First-principles data

compound; space group; system; method; remark; result
Ga5AlP2As4; R3; +1.2% uniaxial strain along [1-100]; DFT-r2SCAN; without LO-TO splitting; ω_max(Γ) 408 cm^-1
TiSnS3; Pnma; -; rev-vdW-DF2; -; "calculated density 4.10 g/cc; energy above the lowest-energy combination of other phases 5 meV atom⁻¹"
Cs2LiPO4; Cmc21; electrons in the conduction band; HSE06+SOC; -; "thermopower at 600 K for a doping level of 1e+18 cm⁻³ -478 μV/K; thermopower at 600 K for a doping level of 1e+19 cm⁻³ -283 μV/K; thermopower at 600 K for a doping level of 1e+20 cm⁻³ -112 μV/K"
Pb5Sn2Se7; P-1; Bi-for-Sn substitution, 1 in 4; DFT-PBEsol; -; "a-axis lattice constant 6.070 Å; unit-cell parameter b 7.441 Å; lattice constant c 9.596 Å; mean dopant–neighbour distance over the 6 closest atoms 2.978 Å; ΔV_atom/V_atom 0.714 %"
BaAlSiH; P3m1; valence-band holes; HSE06+SOC; -; "thermopower at 600 K for a doping level of 1e+18 cm⁻³ 626 μV/K; thermopower at 600 K for a doping level of 1e+19 cm⁻³ 429 μV/K; thermopower at 600 K for a doping level of 1e+20 cm⁻³ 245 μV/K; thermopower at 600 K for a doping level of 1e+21 cm⁻³ 123 μV/K"
Cr8Ni; I4/mmm; -; DFT-PBEsol; -; average volume per atom 11 Å^3/atom
Gd2O2Se; P-3m1; -; r2SCAN and HSE06; -; "clamped-ion dielectric permittivity ε(∞) 5.05; ε_ion 9.03; refractive index n 2.25; optical anisotropy Δn 0.006; reflectivity below the band gap 0.148; electronic polarisability 12.4 Å³ per formula unit"
CsGaSbH; P3m1; -; DFT-PBEsol; -; lowest q = 0 optical phonon frequency ν_opt (minus sign if imaginary) 62.54 cm^-1
zinc-blende GaSb; F-43m; Zn on Ga's site next to a vacancy of Ga; DFT-HSE06; the host may rearrange around Zn_Ga–v_Ga(0); binding energy (Zn_Ga′ + V_Ga′ + 2 h⁺ -> (Zn_Ga-V_Ga)^{×}, energy released on pairing) 0.33 eV
Hf4AuC2Sb; P-6m2; -; DFT-r2SCAN; -; "wavelength of the reflectance dip 400 nm; dip reflectance 38 %"
potassium phosphide; P63/mmc; -; PET-OMAD-S (machine-learned potential); without LO-TO splitting; ω_max(Γ) 167 cm^-1
ZrTiS6; Pm; -; r2SCAN+D3(BJ); -; average volume per atom 20 Å^3/atom